Crystal  Symmetry  Case  Functional  Remark  Result  lab value
C₃GaNSi₃  Pm, no. 6  at 600 K  r²SCAN  -  median free path (heat carriers) 180 nm; median speed (heat carriers) 5.8 km/s; median lifetime (heat carriers) 29 ps  -
InRh₂Zn  Fm3̄m, no. 225  -  r²SCAN  -  electrons per atom (filled shells, Rh 4d) 8.6; band centre from the Fermi level (filled shells, Rh 4d) -2.09 eV; electrons per atom (filled shells, Zn 3d) 10; band centre from the Fermi level (filled shells, Zn 3d) -6.96 eV; electrons per atom (filled shells, In 5s) 1.1; band centre from the Fermi level (filled shells, In 5s) -6.49 eV  -
As₂Mg₂Sr  P3̄m1, no. 164  -  PBEsol+D3  -  formation energy -1.04 eV per atom  -
C16H16CdN6O8  P-1  holes  HSE06+SOC  -  highest power factor over relaxation time (300 K) 9.2 ×10¹⁰ W/(m K² s); highest power factor over relaxation time (600 K) 7.2 ×10¹⁰ W/(m K² s); highest power factor over relaxation time (900 K) 5.5 ×10¹⁰ W/(m K² s)  -
RbK3S2  Pmc21  -  r2SCAN+rVV10  -  volume 30.8 Å³ per atom  -
BaCa₂Cs₃I₉  P3̄m1, no. 164  -  r2SCAN+rVV10  -  formation energy -1.83 eV per atom  -
β-germanium(IV) selenide  -  point defect V_Se, site 4e at 0.17 0.02 0.19  HSE  further charges may be stable  transition level above valence band (+2/0) 0.36 eV; transition level below conduction band (+2/0) 2.16 eV; transition level above valence band (0/-1) 2.10 eV; transition level below conduction band (0/-1) 0.42 eV; transition level above valence band (-1/-2) 2.13 eV; transition level below conduction band (-1/-2) 0.38 eV  -
Ag₂Ba₂CaS₄  C2/m, no. 12  at 300 K  r2SCAN+rVV10  -  lattice thermal conductivity (a) 1.0 W/(m K); lattice thermal conductivity (b) 1.5 W/(m K); lattice thermal conductivity (c) 0.96 W/(m K)  -
L12 Pt3In  Pm-3m  +3.6% uniaxial strain along [001], other dimensions held  PET-OMat-S (machine-learned potential)  -  lowest optical phonon at the zone centre (negative if imaginary) 79.99 cm⁻¹  -
beta-gallium sesquioxide (001) surface  C2/m, no. 12  outermost layer O, subsurface Ga, from the bulk band edges  r²SCAN  -  surface electron affinity 5.33 eV  Ga2O3 (C2/m): surface electron affinity 4 eV
Co₂CuPt₂  Imm2, no. 44  -  BLYP  -  density of states within about 0.2 eV of the Fermi level 1.059 states/eV per atom; spin polarisation near the Fermi level -65.71 %; largest spin moment on one atom 1.778 μB  -
GeO₆SnTi  P312, no. 149  -  rigid-ion Morse (force field)  -  shear modulus (Hill average) 128.5 GPa; Young's modulus (Hill average) 323.6 GPa; elastic constant C11 421.4 GPa; elastic constant C12 153.4 GPa; elastic constant C13 137.6 GPa; elastic constant C33 331.7 GPa  -
TlMgSbCl6  P312  -  HSE  -  calculated band gap 3.85 eV  -
Ba2SrGa  P4/mmm  -  GGA-PBEsol  -  density of states within about 0.4 eV of the Fermi level 1.042 states/eV per atom  -
S₇Sc₃Y₂  C2/m, no. 12  -  r²SCAN  -  resistivity times mean free path along worst axis 438 ×10⁻¹⁶ Ω m²  -
AlNb₃Ru₄  I4/mmm, no. 139  -  SevenNet-0 (machine-learned potential)  -  lowest optical phonon at the zone centre (negative if imaginary) 58.78 cm⁻¹  -